Simulation summary

compound; space group; theory; remark; result
TiVO4; Pmn21; DFT-PBE; -; "volume of the unit cell 124.5 Å³; number of atoms in the cell 12"
ordered TlMg0.5Zn0.5H3; Fm-3m; PET-OMat-S (machine-learned potential); -; "volume of the unit cell 506.6 Å³; number of atoms in the cell 40; volume per atom 12.67 Å³"
Nb2MoO6; P4_2/mnm; DFT (r2SCAN); -; volume of the unit cell (18 atoms) 208.0 Å³
Ag3In2Ge; P6/mmm; DFT (r2SCAN); -; "volume of the unit cell 132.9 Å³; number of atoms in the cell 6"
CrMnPt2; P4/mmm; DFT (r2SCAN); -; "volume of the unit cell (4 atoms) 57.92 Å³; volume per atom 14.48 Å³"
PtAuAg2; P-6m2; SevenNet-0 (machine-learned potential); -; "volume of the unit cell (Z = 1) 68.87 Å³; volume per atom 17.22 Å³"
ordered Hg0.5Cd0.5Se0.5Te0.5; P-4m2; PET-OMat-S (machine-learned potential); -; "volume of the unit cell 267.3 Å³; number of atoms in the cell 8"
CdHgTe2; P3m1; PET-OMAD-S (machine-learned potential); -; "volume of the unit cell 137.7 Å³; number of formula units Z 1"
yttrium gallium garnet (Y3Ga5O12); -; DFT (r2SCAN); -; "volume of the unit cell 1853 Å³; number of formula units Z 8"
calcium ferrite-type strontium scandate; -; SevenNet-l3i5 (machine-learned potential); -; volume of the unit cell (28 atoms) 358.8 Å³
Sr2FeO3H; Immm; DFT-PBEsol; doubtful; "volume of the unit cell 168.1 Å³; number of formula units Z 2"
In3Ga2AlP6; P3m1; DFT-PBEsol; -; volume of the unit cell (Z = 1) 272.5 Å³
C2H8ClN5O; P-1; r2SCAN+rVV10; -; volume of the unit cell (Z = 2) 312.5 Å³
SnSiSe4; C2; DFT-PBE; -; "volume of the unit cell 806.4 Å³; number of formula units Z 4"
C8H7N3O2; P-1; r2SCAN+rVV10; -; volume of the unit cell (Z = 2) 372.0 Å³
Y5Sc3C2N2S4; Cm; hybrid DFT (HSE06); -; "volume of the unit cell (Z = 2) 540.4 Å³; volume per atom 16.89 Å³"